DFT results

## orthorhombic Rb2PtS2(013)/cubic Si(110)
r2SCAN+rVV10 results
work per unit area to separate the interface into two free surfaces: 1.01 J m-2
smallest cross-interface atomic separation: 2.26 Å
interface dipole barrier: -2.65 eV

## tetragonal NdOCl(001)/cubic Ge(100)
r2SCAN+rVV10 results
work per unit area to separate the interface into two free surfaces: 0.395 J m-2
smallest cross-interface atomic separation: 3.45 Å
interface dipole barrier: 0.927 eV

## tetragonal BaS3(100)/tetragonal Ba2OTe(001), coincidence cell 2
r2SCAN+rVV10 results
work per unit area to separate the interface into two free surfaces: 0.376 J m-2
smallest cross-interface atomic separation: 3.17 Å
interface dipole barrier: 0.417 eV

## Fddd TiSi2(111) on I4/mcm V5Si3(100)
r2SCAN+rVV10 results
work per unit area to separate the interface into two free surfaces: 4.16 J m-2
smallest cross-interface atomic separation: 2.35 Å
junction contact potential: 0.81 eV

## tetragonal ZnSnAs2(110)/hexagonal MoS2(0001)
r2SCAN+rVV10 results
work per unit area to separate the interface into two free surfaces: 0.26 J m-2
smallest cross-interface atomic separation: 3.21 Å
interface dipole barrier: -0.12 eV

## tetragonal AgGaSe2(110)/tetragonal CdSiAs2(110)
r2SCAN+rVV10 results
reversible work per unit area to separate the interface into two free surfaces: 1.21 J m-2
min. cross-interface atomic distance: 2.34 Å
interface dipole potential step: 0.18 eV

## Hf(0001) in contact with Hf-terminated SrHfO3(101)
r2SCAN+rVV10 results
remark: this method failed a lab check: a work of adhesion's change between two substrates
reversible work per unit area to separate the interface into two free surfaces: 2.03 J m-2
work of adhesion (limited to the metal's work of cohesion): 2.03 J m-2
contact angle θ: 93.5 degrees

## tetragonal YVO4(110)/hexagonal AlN(10-10)
r2SCAN+rVV10 results
work per unit area to separate the interface into two free surfaces: 1.88 J m-2
smallest cross-interface atomic separation: 1.80 Å
interface dipole barrier: -0.414 eV